[r2SCAN] Mg8RuAu2 (Immm, orthorhombic): (V_xx − V_yy)/V_zz at the Ru site = 0.95, Ru NQCC (absolute value) = 62.0 MHz, highest NQR transition frequency for Ru = 16.5 MHz